Calculations on VAgGa (P4/nmm) with r²SCAN yield a density of states within about 0.2 eV of the Fermi energy of 0.455 states/eV per atom, a Drude plasma energy ħω_p averaged over directions of 4.485 eV, an ab-plane unscreened plasma frequency of 5.358 eV, a c-axis Drude plasma frequency of 1.712 eV, a mean ρ0 × λ over crystal directions of 13.88 10⁻¹⁶ Ω m² and a basal-plane ρλ of 9.766 10⁻¹⁶ Ω m².
Calculations on NbCoPd (Imm2) with AM05 yield a density of states within about 0.2 eV of the Fermi energy of 0.723 states/eV per atom and a mean Fermi velocity ⟨vF⟩ of 2.913 10⁵ m/s.